Computed values

Calculations on La₂PdAl₃ in #194 with DFT (r2SCAN) yield a volume-normalized absorption cross section of a small nanosphere in water (400–700 nm) of 15 μm²/μm³ and a volume-normalized absorption cross section of a small nanosphere in water (700–1350 nm) of 4.7 μm²/μm³.
With DFT (r2SCAN), we obtain for Ba2Ir4In13 in Cmc21 a volume-normalized absorption cross section of a small nanosphere in water (400–700 nm) of 15 μm²/μm³ and a volume-normalized absorption cross section of a small nanosphere in water (700–1350 nm) of 5.3 μm²/μm³.
Calculations on HfSiP in #129 with DFT (r2SCAN) yield a volume-normalized absorption cross section of a small nanosphere in water (400–700 nm) of 10 μm²/μm³ and a volume-normalized absorption cross section of a small nanosphere in water (700–1350 nm) of 7.6 μm²/μm³.
Calculations on Mg₃AgIn₁₂ in #123 with DFT (r2SCAN) yield a volume-normalized absorption cross section of a small nanosphere in water (400–700 nm) of 3.9 μm²/μm³ and a volume-normalized absorption cross section of a small nanosphere in water (700–1350 nm) of 0.96 μm²/μm³.
With DFT (r2SCAN), we obtain for Ba₂Ga₃Al₅ in #115 a volume-normalized absorption cross section of a small nanosphere in water (400–700 nm) of 10 μm²/μm³ and a volume-normalized absorption cross section of a small nanosphere in water (700–1350 nm) of 4.7 μm²/μm³.
With DFT (r2SCAN), we obtain for Zr₂Ti₅Ni₂Zn in #127 a volume-normalized absorption cross section of a small nanosphere in water (400–700 nm) of 14 μm²/μm³ and a volume-normalized absorption cross section of a small nanosphere in water (700–1350 nm) of 4.4 μm²/μm³.
Calculations on Ta2NiP in Amm2 with DFT (r2SCAN) yield a volume-normalized absorption cross section of a small nanosphere in water (400–700 nm) of 12 μm²/μm³ and a volume-normalized absorption cross section of a small nanosphere in water (700–1350 nm) of 4.2 μm²/μm³.
With DFT (r2SCAN), we obtain for TaN in P-62m a volume-normalized absorption cross section of a small nanosphere in water (400–700 nm) of 10 μm²/μm³ and a volume-normalized absorption cross section of a small nanosphere in water (700–1350 nm) of 2.8 μm²/μm³.
With DFT (r2SCAN), we obtain for Ti5Mn4 in P-3m1 a volume-normalized absorption cross section of a small nanosphere in water (400–700 nm) of 12 μm²/μm³ and a volume-normalized absorption cross section of a small nanosphere in water (700–1350 nm) of 6.3 μm²/μm³.
With DFT (r2SCAN), we obtain for Zr₃SnB in #63 a volume-normalized absorption cross section of a small nanosphere in water (400–700 nm) of 14 μm²/μm³ and a volume-normalized absorption cross section of a small nanosphere in water (700–1350 nm) of 6.4 μm²/μm³.
With DFT (r2SCAN), we obtain for Sr₂Pd₂Pt₂P₃ in #119 a volume-normalized absorption cross section of a small nanosphere in water (400–700 nm) of 19 μm²/μm³ and a volume-normalized absorption cross section of a small nanosphere in water (700–1350 nm) of 7.5 μm²/μm³.
Calculations on Rb4AcPa3O12 in Im-3m with DFT (r2SCAN) yield a volume-normalized absorption cross section of a small nanosphere in water (400–700 nm) of 3.0 μm²/μm³ and a volume-normalized absorption cross section of a small nanosphere in water (700–1350 nm) of 22 μm²/μm³.
With DFT (r2SCAN), we obtain for Y3PdCu3 in Imm2 a volume-normalized absorption cross section of a small nanosphere in water (400–700 nm) of 26 μm²/μm³ and a volume-normalized absorption cross section of a small nanosphere in water (700–1350 nm) of 4.4 μm²/μm³.
Calculations on ScZrAu₂ in #123 with DFT (r2SCAN) yield a volume-normalized absorption cross section of a small nanosphere in water (400–700 nm) of 25 μm²/μm³ and a volume-normalized absorption cross section of a small nanosphere in water (700–1350 nm) of 7.4 μm²/μm³.
Calculations on Rh₂GaAl in #123 with DFT (r2SCAN) yield a volume-normalized absorption cross section of a small nanosphere in water (400–700 nm) of 16 μm²/μm³ and a volume-normalized absorption cross section of a small nanosphere in water (700–1350 nm) of 7.9 μm²/μm³.
With r²SCAN+rVV10, we obtain for Sb2Se in P21/m a volume-normalized absorption cross section of a small nanosphere in water (400–700 nm) of 9.8 μm²/μm³ and a volume-normalized absorption cross section of a small nanosphere in water (700–1350 nm) of 2.8 μm²/μm³.